Simulation summary

| Crystal | Symmetry | Theory | Remark | Result |
|---|---|---|---|---|
| monoclinic Sr2Ir3O8 | C2/m | r2SCAN | - | unit-cell volume 364.3 Å³; number of formula units Z 2 |
| trigonal AuAgCl6 | P312 | r²SCAN-L | - | unit-cell volume (Z = 1) 188.3 Å³; volume per atom 23.54 Å³ |
| cubic BaZrO3 | Pm-3m | PBE | - | unit-cell volume (Z = 1) 76.01 Å³ |
| ZrNbAlC | P63mc | r2SCAN | - | unit-cell volume 126.5 Å³; number of atoms in the cell 8 |
| orthorhombic La2NiCuSi4 | Amm2 | r2SCAN | - | unit-cell volume 293.3 Å³; number of atoms in the cell 16; volume per atom 18.33 Å³ |
| phenakite (Be2SiO4) | - | vdW-DF-cx | - | unit-cell volume (hexagonal axes) 1129 Å³; number of formula units Z 18 |
| C10H8BCl2N2 | P-1 | PET-OMat-S+D3(BJ) (machine-learned potential) | - | unit-cell volume 507.8 Å³; number of formula units Z 2 |
| tetragonal HfNb4Sb4 | I4/m | r2SCAN | - | unit-cell volume 393.3 Å³; number of formula units Z 2 |
| triclinic CsZnBrCl3 | P1 | r2SCAN | - | unit-cell volume 428.3 Å³; number of atoms in the cell 12 |
| SrBiOsO6 | P-31c | r2SCAN | - | unit-cell volume (Z = 2) 275.0 Å³ |
| cubic In4AsP3 | P-43m | GFN1-xTB (tight binding) | - | unit-cell volume 215.4 Å³; number of formula units Z 1 |
| tetragonal RbNaCdTe2 | I-4m2 | r²SCAN+D3(BJ) | - | unit-cell volume (10 atoms) 339.9 Å³ |
| rhombohedral V5CN4 | R-3m | PET-MAD-S 1.6 (machine-learned potential) | - | unit-cell volume (hexagonal axes, 30 atoms) 261.0 Å³; volume per atom 8.702 Å³ |
| monoclinic RbTaO3 | C2/m | PBEsol | - | unit-cell volume 661.8 Å³; number of atoms in the cell 40 |
| monoclinic Ti3MoAl8 | Cm | PBEsol | - | unit-cell volume (Z = 2) 369.1 Å³; volume per atom 15.38 Å³ |
| orthorhombic Mg2TaN3 | Cmc21 | r2SCAN | - | unit-cell volume (Z = 4) 315.6 Å³ |
| triclinic Bi17W3O34 | P1 | r2SCAN | - | unit-cell volume 873.2 Å³; number of atoms in the cell 54 |
| hexagonal MoAl | P63/mmc | r2SCAN | - | unit-cell volume 61.63 Å³; number of atoms in the cell 4; volume per atom 15.41 Å³ |
| Rh7In | Fm-3m | TM | - | unit-cell volume (Z = 4) 458.4 Å³ |
| hexagonal TiAgAl | P63/mmc | EAM (force field) | doubtful: it relaxed to a cell whose proportions differ from the given one's by over 8% | unit-cell volume 108.0 Å³; number of atoms in the cell 6; volume per atom 18.00 Å³ |
| Ta6GeSi2 | P-62m | HSE06 | - | unit-cell volume 148.1 Å³; number of formula units Z 1 |
| rhombohedral Mn2ZrSnO6 | R3 | r²SCAN+U | - | unit-cell volume (hexagonal axes, Z = 3) 361.2 Å³ |
| orthorhombic CoAgMgSb | Pmn21 | PBE | - | unit-cell volume (8 atoms) 139.7 Å³ |
| orthorhombic Zr3GeO8 | Pmmm | r2SCAN | - | unit-cell volume 144.7 Å³; number of atoms in the cell 12; volume per atom 12.06 Å³ |
| tetragonal Sc5Co4Pd | P4/mmm | r2SCAN | doubtful: the cells may be in different spin or electronic states, so their differences needn't come from the stated change | unit-cell volume (Z = 1) 154.6 Å³ |
| orthorhombic CuAuCl4 | Pccm | r²SCAN+D4 | - | unit-cell volume 296.8 Å³; number of atoms in the cell 12; volume per atom 24.73 Å³ |
| tetragonal Mg2Ir2Sn | P4/mbm | r2SCAN | - | unit-cell volume (10 atoms) 170.6 Å³ |
| hexagonal Ca3S2Se | P-6m2 | PBEsol | - | unit-cell volume (6 atoms) 140.8 Å³ |
| RuAl3 | Pm-3n | SevenNet-0 (machine-learned potential) | - | unit-cell volume 116.6 Å³; number of atoms in the cell 8 |
| monoclinic HfSe2I2 | C2/m | PET-OMat-S+D3(BJ) (machine-learned potential) | - | unit-cell volume (Z = 4) 616.9 Å³ |
| tetragonal Na2PaBr6 | P42/mnm | r²SCAN+rVV10 | - | unit-cell volume 594.9 Å³; number of atoms in the cell 18 |
| hexagonal MnWN2 | P63/mmc | r2SCAN | doubtful | unit-cell volume (8 atoms) 82.79 Å³ |